tetragonal BaNi2Sn2O7 (space group No. 139) was studied in SevenNet-0 (machine-learned potential) (remark: not the ground state), where its cell volume equals 306.0 Å³ and its number of atoms in the cell equals 24.

monoclinic CaAlSiO4F (space group No. 15) was studied in SevenNet-0+D3(BJ) (machine-learned potential), where its unit cell volume (Z = 4) equals 347.6 Å³ and its volume per atom equals 10.86 Å³.

BaSrZn2SiGe (space group P3m1) was studied in LDA, where its conventional cell volume (6 atoms) equals 144.2 Å³.

cubic Cs2SnBr6 (space group No. 225) was studied in r²SCAN, where its cell volume (36 atoms) equals 1323 Å³ and its volume per atom equals 36.74 Å³.

Mg2GeSiO6 (space group R3) was studied in PBEsol, where its conventional cell volume (hexagonal axes) equals 281.0 Å³ and its number of atoms in the cell equals 30.

Within PBEsol, orthorhombic RuCoRh (space group No. 25) is found to have a unit-cell volume (Z = 2) of 74.86 Å³.

monoclinic Ca2ZnIn3 (space group No. 8) was studied in PBEsol, where its unit-cell volume equals 296.0 Å³ and its number of formula units Z equals 2.

Within LDA, monoclinic BaLaScZrO6 (space group No. 11) is found to have a unit cell volume of 269.4 Å³ and a number of formula units Z of 2.

Within PET-OMat-S (machine-learned potential), GdVO3 (space group Pnma) (remark: not the ground state) is found to have a unit-cell volume of 238.7 Å³, a number of formula units Z of 4 and a volume per atom of 11.93 Å³.

TiCuAl2 (space group R3m) was studied in optB86b-vdW, where its conventional cell volume (hexagonal axes) equals 179.4 Å³ and its number of atoms in the cell equals 12.

orthorhombic Zr2TiRh3 (space group No. 71) was studied in PET-OMat-S (machine-learned potential), where its conventional cell volume equals 207.5 Å³ and its number of atoms in the cell equals 12.

Within r²SCAN, monoclinic PNb2VO10 (space group No. 6) is found to have a unit-cell volume of 191.0 Å³ and a number of formula units Z of 1.

monoclinic Ca3Pd4Sn2 (space group No. 12) was studied in r²SCAN, where its conventional cell volume (Z = 2) equals 407.9 Å³.

tetragonal Mn5B3 (space group No. 140) was studied in r²SCAN, where its unit cell volume equals 291.7 Å³ and its number of atoms in the cell equals 32.

Within r²SCAN, monoclinic KPb4Se5 (space group No. 12) is found to have a unit cell volume (Z = 2) of 593.0 Å³.

trigonal Rb2SnAs2O6 (space group No. 164) was studied in r2SCAN+rVV10, where its cell volume (11 atoms) equals 179.1 Å³ and its volume per atom equals 16.28 Å³.

Within r2SCAN+rVV10, tetragonal HfS2 (space group No. 137) is found to have a unit cell volume of 120.8 Å³ and a number of formula units Z of 2.

Within SG4, tetragonal AuCu5 (space group No. 123) is found to have a unit cell volume of 74.41 Å³, a number of atoms in the cell of 6 and a volume per atom of 12.40 Å³.

yuanjiangite (AuSn) was studied in PBEsol, where its cell volume V (4 atoms) equals 89.98 Å³ and its volume per atom equals 22.50 Å³.

orthorhombic V5Ir (space group No. 65) was studied in PET-OMat-S (machine-learned potential), where its unit cell volume (12 atoms) equals 161.7 Å³.

trigonal KPtC3Sb (space group No. 164) was studied in r²SCAN, where its volume of the unit cell (12 atoms) equals 218.0 Å³.

Within PBEsol, orthorhombic HfMoP2 (space group No. 44) is found to have a cell volume of 126.1 Å³ and a number of formula units Z of 2.

Within r²SCAN, monoclinic IrRh3Cu (space group No. 8) is found to have a unit cell volume (10 atoms) of 134.4 Å³ and a volume per atom of 13.44 Å³.

Within SevenNet-0 (machine-learned potential), trigonal Sn6C5Ge (space group No. 156) is found to have a cell volume (12 atoms) of 216.8 Å³.

Within PBEsol, monoclinic CaCuP2O7 (space group No. 14) is found to have a unit-cell volume of 516.1 Å³ and a number of atoms in the cell of 44.

FeCo2Si (space group Fm-3m) was studied in PBE, where its unit cell volume (Z = 4) equals 177.6 Å³.

tetragonal LaCuOS (space group No. 129) was studied in PET-OMat-S (machine-learned potential), where its volume of the unit cell (8 atoms) equals 135.8 Å³.

triclinic Lu3NbO7 (space group No. 1) was studied in r²SCAN, where its unit cell volume (22 atoms) equals 274.8 Å³.

Mg3Y (space group Pm-3m) was studied in r²SCAN, where its volume of the unit cell equals 101.6 Å³ and its number of formula units Z equals 1.

rhombohedral Sc4Pt3Ag (space group No. 166) was studied in r²SCAN, where its unit cell volume (hexagonal axes, Z = 3) equals 435.6 Å³.

Within LDA, Zr3Ti3In2C2 (space group P-4m2) is found to have a volume of the unit cell of 163.7 Å³ and a number of formula units Z of 1.

Within vdW-DF3-opt2, orthorhombic ordered Ga0.75Al0.25As0.25Sb0.75 (space group No. 25) is found to have a unit-cell volume (8 atoms) of 220.9 Å³.